With r2SCAN+U, we obtain for BiCrSbO6 (space group P4_2nm) a S_vib at 50 K of 10.8 J/(mol K), a S_vib at 100 K of 41.4 J/(mol K), a S_vib at 200 K of 112.5 J/(mol K), a S_vib at 298 K of 174.6 J/(mol K), a S_vib at 600 K of 310.5 J/(mol K) and a S_vib at 1000 K of 420.3 J/(mol K). With DFT-r2SCAN, we obtain for Sc2SnAs (space group Cmcm) a distance to the convex hull of 51 meV per atom, a crystal binding energy relative to isolated atoms of 4.64 eV per atom, a density of states at the Fermi energy of 0.37 per eV per atom, a bare linear specific-heat coefficient γ_b of 3.48 mJ/(mol K²), a density of 5.28 g/cm³ and a formation energy with SOC of -1.095 eV per atom. With PBEsol+DMFT, we obtain for a (110)-oriented surface of CoNiZn2 (space group Fm-3m) (6.0 Å thick film) a Sommerfeld coefficient of 28.572 mJ/(mol K²). Calculations on SrEuCd2Pb2 (space group P3m1) with DFT-r2SCAN yield a distance to the convex hull of 2 meV per atom, a crystal binding energy relative to isolated atoms of 2.52 eV per atom, a density of states at the Fermi energy of 0.11 per eV per atom, a bare linear specific-heat coefficient γ_b of 1.56 mJ/(mol K²), a density of 8.16 g/cm³ and a formation energy with SOC of -0.578 eV per atom. Calculations on Zr3AlC2 MAX phase with DFT-r2SCAN yield a S_vib at 50 K of 7.2 J/(mol K), a S_vib at 100 K of 32.4 J/(mol K), a S_vib at 200 K of 86.4 J/(mol K), a S_vib at 298 K of 130.2 J/(mol K), a S_vib at 600 K of 223.2 J/(mol K) and a S_vib at 1000 K of 296.4 J/(mol K). Calculations on RbAg7Br12 (space group Im-3) with r2SCAN+rVV10 yield a distance to the convex hull of 13 meV per atom, a crystal binding energy relative to isolated atoms of 2.57 eV per atom, a density of states at the Fermi energy of 0.82 per eV per atom, a bare linear specific-heat coefficient γ_b of 38.6 mJ/(mol K²) and a density of 5.58 g/cm³. In experiments on MnF2 (P42/mnm), the standard entropy is 22 cal/(mol K) (298 K). Calculations on cotunnite-type MnF2 (space group Pnma) with r2SCAN+U yield a S_vib at 50 K of 4.8 J/(mol K), a S_vib at 100 K of 19.2 J/(mol K), a S_vib at 200 K of 50.7 J/(mol K), a S_vib at 298 K of 75.3 J/(mol K), a S_vib at 600 K of 124.2 J/(mol K) and a S_vib at 1000 K of 161.7 J/(mol K). Calculations on CoPt (space group P-3m1) (keeping the CoNi lattice) with PBEsol+DMFT yield a Sommerfeld coefficient of 20.48 mJ/(mol K²). Calculations on La3FeAl3Si2 (space group P-62m) with PBEsol+DMFT yield a Sommerfeld coefficient of 17.316 mJ/(mol K²). Calculations on arsenic-tellurium-selenium glass (22 at.% As, 66 at.% Te and 12 at.% Se) with r2SCAN+rVV10 (remark: a learned potential made the glass) yield a vibrational entropy at room temperature of 5.85 k_B per atom and a vibrational zero-point energy of 19.2 meV per atom. In experiments on SmGaSb2 (C2221), the density is 7.467 g/cm³ (orthorhombic, single crystal, calculated from lattice parameters, X-ray). With r2SCAN+rVV10, we obtain for SmGaSb2 (space group C222_1) (remark: 4f levels left out) a distance to the convex hull of 55 meV per atom, a density of states at the Fermi energy of 0.20 per eV per atom, a bare linear specific-heat coefficient γ_b of 1.92 mJ/(mol K²), a density of 7.46 g/cm³ and a formation energy with SOC of -0.768 eV per atom. Calculations on HfZrTiPd4As4 (space group Pm) with DFT-r2SCAN yield a distance to the convex hull of 17 meV per atom, a crystal binding energy relative to isolated atoms of 4.89 eV per atom, a density of states at the Fermi energy of 0.14 per eV per atom, a bare linear specific-heat coefficient γ_b of 3.5 mJ/(mol K²), a density of 8.92 g/cm³ and a formation energy with SOC of -0.834 eV per atom. With r2SCAN+rVV10, we obtain for amorphous Si58Zn33Sr9 oxide (remark: a learned potential made the glass) a vibrational entropy at room temperature of 2.14 k_B per atom and a vibrational zero-point energy of 88.3 meV per atom. With DFT-r2SCAN, we obtain for ZrTiAl2 (space group P4/mmm) a distance to the convex hull of 58 meV per atom, a crystal binding energy relative to isolated atoms of 4.83 eV per atom, a density of states at the Fermi energy of 0.78 per eV per atom, a bare linear specific-heat coefficient γ_b of 7.36 mJ/(mol K²) and a density of 4.54 g/cm³. With DFT-PBEsol, we obtain for NaLiSe (space group P4/nmm) a C_p at room temperature of 70.65 J/(mol K), an entropy at 298.15 K of 93.87 J/(mol K), a long-wavelength index of refraction (isotropic average) of 2.134 and an extraordinary minus ordinary refractive index of -0.034. Calculations on ScAlN2 (space group Pna2_1) (temperature: 300) with PET-MAD, anharmonic (SCPH), at 300 K, on a structure that the potential relaxed and DFT didn't yield an equilibrium volume at room temperature (SCPH, MLIP) of 12.28 Å³/atom and a vibrational entropy at room temperature from SCPH with a machine-learning potential of 54.0 J/(mol K). Calculations on ZrTa4Co (space group P4/mmm) with PBEsol+DMFT yield a Sommerfeld coefficient of 16.176 mJ/(mol K²). Calculations on UNI (space group P4/nmm) with r2SCAN+rVV10 yield a distance to the convex hull of 0.0 meV per atom, a crystal binding energy relative to isolated atoms of 5.72 eV per atom, a density of states at the Fermi energy of 0.48 per eV per atom, a bare linear specific-heat coefficient γ_b of 3.39 mJ/(mol K²), a density of 8.74 g/cm³ and a formation energy with SOC of -1.659 eV per atom. Calculations on Zr3Cu4Zn4 (space group C2/m) with DFT-r2SCAN yield a distance to the convex hull of 77 meV per atom, a crystal binding energy relative to isolated atoms of 3.71 eV per atom, a density of states at the Fermi energy of 0.66 per eV per atom, a bare linear specific-heat coefficient γ_b of 17.2 mJ/(mol K²) and a density of 7.67 g/cm³. With DFT-r2SCAN, we obtain for Pd12SnBi3 (space group P4/mmm) a distance to the convex hull of 21 meV per atom, a crystal binding energy relative to isolated atoms of 3.99 eV per atom, a density of states at the Fermi energy of 0.69 per eV per atom, a bare linear specific-heat coefficient γ_b of 25.9 mJ/(mol K²), a density of 12.39 g/cm³ and a formation energy with SOC of -0.243 eV per atom. Calculations on Y3Ag2Al7 (space group R-3m) with DFT-r2SCAN yield a S_vib at 50 K of 28 J/(mol K), a S_vib at 100 K of 106 J/(mol K), a S_vib at 200 K of 251 J/(mol K), a S_vib at 298 K of 356 J/(mol K), a S_vib at 600 K of 556 J/(mol K) and a S_vib at 1000 K of 707 J/(mol K). With r2SCAN+rVV10, we obtain for MgZnTe2 (space group Pmn2_1) a S_vib at 50 K of 28.0 J/(mol K), a S_vib at 100 K of 66.0 J/(mol K), a S_vib at 200 K of 122.0 J/(mol K), a S_vib at 298 K of 158.8 J/(mol K), a S_vib at 600 K of 226.8 J/(mol K) and a S_vib at 1000 K of 277.2 J/(mol K). Experiment gives Ti2InN (P63/mmc) a density of 6.54 g/cm³ (theoretical density from lattice parameters). Calculations on Ti2InN (space group R-3m) with DFT-r2SCAN yield a distance to the convex hull of 37 meV per atom, a crystal binding energy relative to isolated atoms of 5.31 eV per atom, a density of states at the Fermi energy of 0.59 per eV per atom, a bare linear specific-heat coefficient γ_b of 5.60 mJ/(mol K²) and a density of 6.50 g/cm³. Calculations on Gd3YO6 (space group Ia-3) with r2SCAN, quasi-harmonic to first order, at constant pressure, with the electrons' part, if any yield a C_P (r²SCAN, T = 300 K) of 209 J/(mol K).